DFT results

Q: What does r2SCAN+rVV10 give for In3AsSe3 (Pmn21) (at 300 K)?
A: The median speed of heat-carrying phonons along the lowest-κ direction is 1.1 km s⁻¹ and the median phonon lifetime (heat-carrying modes, minimum-κ direction) is 22 ps.

Q: What does r2SCAN+U shifted to the HSE06 gap give for BiNi2BP2O10 (P21/m)?
A: The refractive index at 16° from [001] at a wavelength of 589 nm is 1.85, the refractive index for 589 nm light polarised parallel to the b-axis is 1.86 and the index of refraction at 589 nm along a principal axis tilted 34° from a is 1.87.

Task: estimate the PET-MAD, harmonic, on a structure that the potential relaxed and DFT didn't result for Ni1 Rh2 Sb3 (P6_3/mmc, hexagonal).
Answer: wavenumber of the lowest-lying q = 0 optical phonon computed with an ML potential (negative for an unstable mode) 46 cm^-1, MLIP highest zone-center phonon frequency without the non-analytical correction 237 cm^-1, lowest phonon frequency at cell-doubling wavevectors from a machine-learning potential (negative if imaginary) 26 cm^-1, largest imaginary phonon frequency from a machine-learning potential (given as negative, 0 if none) 0 cm^-1, MLIP maximum phonon frequency 243 cm^-1 and average phonon frequency from a machine-learning interatomic potential 137 cm^-1

Task: estimate the r2SCAN+rVV10 result for Si0.83B0.17O1.92 glass (remark: a learned potential made the glass; the cells have voids).
Answer: dielectric constant (electronic part) 2.15 and static dielectric constant ε0 3.73

Q: What does r2SCAN give for Y2Ta4Zn3C3 (C2/c)?
A: The C 2p electron count per atom (filled states) is 3.3 and the C 2p-band center vs. EF (occupied states) is -4.10 eV.

Task: estimate the r2SCAN result for C1 Ca1 F1 Sc1 (P4/mmm, tetragonal).
Answer: cell volume per atom 13.9 A^3/atom

Q: What does r2SCAN give for Ge1 Si1 Ta2 Zr2 (Cmcm, orthorhombic)?
A: The average distance d_avg from Si to the 9 nearest atoms is 2.782 angstrom.

Task: estimate the PBEsol result for Cd1 O3 Zn2 (P6_3mc, hexagonal).
Answer: cell volume per atom 13.1 A^3/atom

Task: estimate the r2SCAN result for Al2 Co1 Ir2 Li1 Ti2 (P-4m2, tetragonal).
Answer: magnetic moment 0.00 μB per atom

Q: What does vdW-DF-cx give for the (100) surface plane of Sb1 Si1 Ti1 (P4/nmm, tetragonal) (5.4 Å thick)?
A: The work function φ is 4.14 eV.

Q: What does PBEsol give for Hf1 O7 Si2 Ta1 (C2, monoclinic)?
A: The density of states within about 0.4 eV of the Fermi energy is 0.257 states/eV per atom.

Task: estimate the MACE-MPA-0 (machine-learned potential) result for tungsten triselenide (Im-3, cubic) ((001) biaxial strain, ε = -3%).
Answer: lowest zone-center optical phonon frequency (negative if imaginary) 30.34 cm^-1

Q: What does r2SCAN+rVV10 give for Br4 I2 Pd1 Rb2 (I4/mmm, tetragonal)?
A: The calculated smallest direct gap is 0.75 eV and the calculated band gap including spin-orbit coupling is 0.28 eV.

Q: What does r2SCAN give for Mo1 P2 Ti1 (Imm2, orthorhombic)?
A: The calculated bandgap energy is 0.00 eV.

Task: estimate the r2SCAN+U+rVV10 result for Cl2 F2 V1 (P2/c, monoclinic).
Answer: E_above_hull 33 meV/atom and mass density 2.80 g/cc

Task: estimate the r2SCAN result for Cu1 Pt1 Rh1 Ti1 (Pmmm, orthorhombic).
Answer: intraband plasma frequency 2.93 eV, root-mean-square Fermi velocity 5.11 ×10⁵ m/s, figure of merit ρ0λ 32.1 ×10⁻¹⁶ Ω m², minimum plasma frequency 2.59 eV, max. plasma freq. 3.28 eV and resistivity scaling figure of merit ρλ for the best axis 27.1 ×10⁻¹⁶ Ω m²

Q: What does r2SCAN give for Al1 Mo3 V4 (Fmmm, orthorhombic)?
A: The lowest zone-center optical phonon frequency (negative if imaginary) is 136.6 cm^-1.

Task: estimate the r2SCAN result for Co1 Ni1 Pt1 Rh1 (I-4m2, tetragonal).
Answer: modulus of elasticity in shear 108 GPa, elastic modulus (E) 279 GPa, Poisson ratio (ν) 0.30, mass density 13.3 g/cc, bulk modulus B 230 GPa and universal anisotropy factor AU 0.82

Q: What does r2SCAN shifted to the HSE06 gap give for Ag2BiGaS4 (Pmn21)?
A: The calculated absorption onset relative to the band gap is 0.46 eV, the direct optical absorption onset E_onset at 10 μm⁻¹ is 2.79 eV, the α_dir(589 nm) is 0.00 per μm and the photovoltaic efficiency limit of a 0.5 μm film from direct optical transitions is 12.2 %.

Task: estimate the r2SCAN+U result for Zr11VO24 (P1).
Answer: bulk modulus B0 204 GPa

Q: What does r2SCAN give for La5 O12 Os2 (C2/m, monoclinic)?
A: The mass density is 7.30 g/cc, the energy relative to competing phases is 44 meV/atom and the cohesive energy (E_coh) is 6.56 eV atom⁻¹.

Q: What does HSE06 give for KNaCuBr4 (P-1)?
A: The maximum absolute site-projected moment within Cu spheres is 0.56 μ_B and the maximum absolute site-projected moment within Br spheres is 0.11 μ_B.

Q: What does r2SCAN give for Ba1 In1 Si1 (Imma, orthorhombic)?
A: The Ba 5p electron count per atom (filled states) is 6.0, the Ba 5p-band center vs. EF (occupied states) is -13.80 eV, the In 5s electron count per atom (filled states) is 1.3, the In 5s-band center vs. EF (occupied states) is -5.65 eV, the In 5p electron count per atom (filled states) is 2.4 and the In 5p-band center vs. EF (occupied states) is -2.41 eV.

Q: What does WC give for Zr2RuRh (Fm-3m)?
A: The density of states within about 0.2 eV of the Fermi energy is 0.772 states/eV per atom and the average electron speed at the Fermi level is 3.846 10⁵ m/s.

Task: estimate the r2SCAN+rVV10 result for C14H18Cl2N2PdS2 (P2_1/c, monoclinic).
Answer: E_above_hull 181 meV/atom, cohesive energy (E_coh) 4.58 eV atom⁻¹ and mass density 1.83 g/cc

Q: What does HSE06 give for As1 Dy1 S1 (Pnma, orthorhombic)?
A: The thermoelectric power of the undoped crystal parallel to the c axis at 300 K is 65 uV/K, the thermoelectric power of the undoped crystal parallel to the c axis at 600 K is 23 uV/K and the thermoelectric power of the undoped crystal parallel to the c axis at 900 K is -8 uV/K.

Task: estimate the r2SCAN+rVV10 result for LiBaScTe3 (Cmcm).
Answer: E_above_hull 11 meV/atom, cohesive energy (E_coh) 4.22 eV atom⁻¹, mass density 5.30 g/cc and energy of formation including the spin-orbit interaction -1.615 eV atom⁻¹

Task: estimate the r2SCAN result for Cu2In2Se3S (C2) (remark: without LO-TO splitting).
Answer: ω_max(Γ) 292 cm^-1

Task: estimate the r2SCAN result for La2PdCu3Zn4 (P-4m2).
Answer: La 5d electron count per atom (filled states) 2.6, La 5d-band center vs. EF (occupied states) -2.26 eV, La 4f electron count per atom (filled states) 0.2, La 4f-band center vs. EF (occupied states) -1.74 eV, Pd 4d electron count per atom (filled states) 9.5 and Pd 4d-band center vs. EF (occupied states) -3.23 eV

Task: estimate the r2SCAN+rVV10 result for Ag1 As1 Ca4 Se2 (I4/mmm, tetragonal).
Answer: formation energy per atom -1.51 eV atom⁻¹

Q: What does r2SCAN give for Ca2 O4 Pt1 (Cmmm, orthorhombic) (600 K)?
A: The median group velocity of heat-carrying phonons along the direction of highest thermal conductivity is 3.3 km s⁻¹ and the κ-weighted median phonon lifetime for transport along the most conductive direction is 6.4 ps.

Task: estimate the r2SCAN result for SrPd4Sn2 (P42/mnm).
Answer: average QTAIM charge of Sr 1.38 e, average QTAIM charge of Pd -0.50 e and average QTAIM charge of Sn 0.31 e